First-principles data

PBEsol predicts that MgCdZnO3 (P-3m1) (-3% uniaxial strain along [0001], other dimensions held) (remark: doubtful) has a static dielectric constant κ of 16.6.
PBEsol predicts that orthorhombic Ba2O5W (#62) (uniaxially strained by +1.2% along [100]) has a static dielectric constant κ of 114.4.
r2SCAN gives orthorhombic gallium monoselenide (GaSe) (#58) a static dielectric constant κ of 11.4. Experimentally, GaSe (phase not stated) has a static permittivity of 10.6 (in the basal plane).
r²SCAN and r²SCAN+rVV10 gives orthorhombic BaSe4Sm2 (#62) a static dielectric constant κ of 15.6.
r²SCAN+U+rVV10 and HSE06 predicts that monoclinic chromous iodide (CrI2) (#12) has a static dielectric constant κ of 6.9.
PBEsol predicts that Mg4ZnS5 (R-3m) has a static dielectric constant κ of 20.6.
r²SCAN and r²SCAN+rVV10 gives monoclinic IInTe (#14) a static dielectric constant κ of 10.4.
PBEsol gives zinc orthosilicate-III (+1% (010) biaxial strain, out-of-plane dimension fixed) a static dielectric constant κ of 6.9. In experiments on unstrained Zn2SiO4 (willemite, R-3), the static permittivity is 6.5 (ceramic, at microwave frequency).
PBEsol gives HgZn3S3Se (R3m) (remark: doubtful) a static dielectric constant κ of 11.7.
r2SCAN predicts that orthorhombic Ni3Se8Ta2 (#55) has a static dielectric constant κ of 16.3.
PBEsol gives cubic S3SeSr4 (#221) a static dielectric constant κ of 11.8.
r2SCAN predicts that monoclinic Ag2Ca3F8 (#10) has a static dielectric constant κ of 5.7.
r2SCAN predicts that GaGe2NaO6 pyroxene has a static dielectric constant κ of 9.1.
r²SCAN+U, with HSE06's ε∞ gives rhombohedral AlB2FeO6 (#148) a static dielectric constant κ of 10.6.
PBEsol gives Zr2SiGeO8 (I-4m2) (+1% biaxial strain in the (110) plane) a static dielectric constant κ of 14.8.
PBEsol predicts that Zn2HfO4 (Cmmm) has a static dielectric constant κ of 24.7.
r2SCAN gives Ca2LaNbO6 (R3) a static dielectric constant κ of 21.1. Experimentally, Ca(La0.5Nb0.5)O3 (alloy, perovskite, P21/c) has a static permittivity of 23 (ceramic, microwave frequency).
PBEsol gives monoclinic AgAsCuO3 (#7) (remark: doubtful) a static dielectric constant κ of 15.8.
r2SCAN predicts that triclinic CaO5Si2 has a static dielectric constant κ of 9.3.
PBEsol predicts that orthorhombic strontium orthogermanate (Sr2GeO4) (#40) (-3% (010) biaxial strain, out-of-plane dimension fixed) has a static dielectric constant κ of 10.7.
r2SCAN predicts that InTaF6 (Fm-3m) (remark: has imaginary modes) has a static dielectric constant κ of 9.1.
r2SCAN predicts that trigonal strontium hexafluoroplumbate(IV) (SrPbF6) (#149) has a static dielectric constant κ of 6.4.
r2SCAN predicts that monoclinic Ba2F6OTi (#9) has a static dielectric constant κ of 11.9.
r2SCAN predicts that tetragonal bismuth sesquioxide (Bi2O3) (#114) has a static dielectric constant κ of 34.2. Measurements on Bi2O3 (P21/c) find a static permittivity of 18.2 (298 K, at 2 MHz).